Computed values

LaAuSn (F-43m, cubic) by PBEsol => shear modulus (Hill average) 32.13 GPa, Young's modulus (Hill average) 84.91 GPa, elastic constant C11 133.1 GPa, elastic constant C12 52.17 GPa, elastic constant C44 27.53 GPa
VCrRu (Amm2, orthorhombic) by r2SCAN => net moment 0.35 μB per atom